1. K3GdI6 in C2, #5: r2SCAN+rVV10 e33,max 0.02 C/m², max. clamped-film piezoelectric constant e31,f 0.04 C/m², hydrostatic piezoelectric coefficient dh 0.8 pC/N, algebraically smallest principal piezoelectric strain constant under a polar-axis field -2.5 pC/N